Simulation summary

With r2SCAN+rVV10, we obtain for LaMgBi2 (space group P4/nmm) a wavelength of the dip in reflectivity of 650 nm and a reflectance at the local minimum of the reflection spectrum of 38 %.